Computed values

According to GFN1-xTB (tight binding), Mo2S3Se (space group P-6m2) (remark: doubtful: it relaxed to a cell whose proportions differ from the given one's by over 8%) has a volume of the conventional unit cell (12 atoms) of 221.3 Å³. At the GGA-PBE level, Ag2In3 (space group P-3m1) shows a volume of the conventional unit cell (5 atoms) of 120.1 Å³. According to GGA-PBEsol, Hf3TiO8 (space group I-42m) has a volume of the conventional unit cell of 258.9 Å³ and a number of atoms in the cell of 24. According to SCAN, CsNa2As (space group Fm-3m) has a volume of the conventional unit cell (Z = 4) of 456.9 Å³.